DFT results

cubic V$_4$Re$_3$Os (space group No. 229); PBEsol; volume 13.5 Å³/atom
rhombohedral ZnPtF$_6$ (space group No. 148), Co atom occupying a Zn lattice site (Co$_{\mathrm{Zn}}$); r2SCAN with HSE06 band edges (remark: further charges may be stable); unpaired-spin count for q = +1 4; unpaired-spin count for q = 0 3
Pt2Pd5 (space group C2/m), neutral Pt vacancy, 28-atom cell; r2SCAN+SOC; N(E) within ~0.4 eV of E$_F$ 1.516 states/eV per atom
MnFe2 (space group Fmmm), +1.6% biaxial strain in the (001) plane, other dimensions held; PBEsol; N(E) within ~0.2 eV of E$_F$ 1.194 states/eV per atom; average v$_F$ 2.962 10⁵ m/s; electron spin polarization in an energy window around E$_F$ 48.20 %; largest local spin magnetic moment μ$_{spin}$ 2.122 μB; E$_{strained}$ − E$_{unstrained}$ 9.269 meV/atom; mean in-plane stress σ$_∥$ (positive = tensile) 8.306 GPa
Ba2MnSi2O7 (space group P-421m); r2SCAN+U; incompressibility 88 GPa
rhombohedral Sn$_8$S$_3$Se$_4$Te (space group No. 160); PET-MAD-S 1.6 (machine-learned potential); incompressibility 29 GPa
monoclinic NaSbSe$_2$ (space group No. 15); r2SCAN (remark: without LO-TO splitting); ω$_{max}$(Γ) 204 cm⁻¹
ThCr2Si2-type Co2PrP2; r2SCAN; formation energy -0.98 eV/atom
triclinic Li$_5$Mn$_3$O$_8$ (space group No. 1); r2SCAN+U; energy separation to the next valence band of the same spin 1.28 eV
orthorhombic Ca$_2$MnGaO$_5$ (space group No. 62); r2SCAN+U; 1D u$_{rms}$(Ca) at 0 K 0.048 Å; 1D u$_{rms}$(Mn) at 0 K 0.038 Å; 1D u$_{rms}$(Ga) at 0 K 0.037 Å; 1D u$_{rms}$(O) at 0 K 0.059 Å
monoclinic BiAsN (space group No. 12); r2SCAN+rVV10 shifted to the HSE06 gap (remark: The value of refractive_index_at_long_wavelengths lies beyond what a crystal can have, so it's doubtful; The value of electronic_permittivity lies beyond what a crystal can have, so it's doubtful); ε$_{inf}$ 101; Δn(λ → ∞) 9.271; birefringence at 589 nm 1.391; direct absorption onset at α = 1 μm⁻¹ 0.36 eV; calculated blueshift of the absorption onset from the bandgap 0.04 eV
trigonal La$_2$Rh$_3$PtIn$_2$ (space group No. 156); r2SCAN; formation energy -0.75 eV/atom
rhombohedral HgCd$_4$S$_5$ (space group No. 160); r2SCAN+rVV10 shifted to the HSE06 gap; refractive index for 589 nm light polarised normal to the c axis 2.52; n$_c$(589 nm) 2.59
triclinic GeAt$_4$O$_{12}$ (space group No. 2), O monovacancy (V$_{\mathrm{O}}$), 2i Wyckoff site with reduced coordinates (0.16, 0.24, 0.88); r2SCAN with HSE06 band edges (remark: further charges may be stable); (0/2+) level relative to the valence band maximum 1.27 eV; (0/2+) level's depth below the conduction band minimum 2.03 eV
rhombohedral SrLaSbS (space group No. 160); RPA@r2SCAN; formation energy -1.83 eV/atom
GaCr2Te4 (space group Fd-3m); r2SCAN+rVV10; formation energy -0.41 eV/atom